## Cd15Ga16SnO16N16 (P1)
DFT-HSE06 results
energy of formation: -0.78 eV per atom

## La3AsS6 (Cmc2_1)
DFT-HSE06 results
theoretical band gap: 2.63 eV

## niocalite Ca7NbSi4O17F(010) surface, terminated by half a layer of O over O, 2 O (out of 3 O), half a layer of O and Si, from the bulk band edges
DFT-HSE06 results
surface electron affinity: 3.43 eV

## Sr3TeS2 (P-3m1), electron transport
r2SCAN + SOC results
Seebeck coefficient at 900 K (doping 1e+18 per cm³): -637 μV/K
Seebeck coefficient at 900 K (doping 1e+19 per cm³): -439 μV/K
Seebeck coefficient at 900 K (doping 1e+20 per cm³): -246 μV/K
Seebeck coefficient at 900 K (doping 1e+21 per cm³): -84 μV/K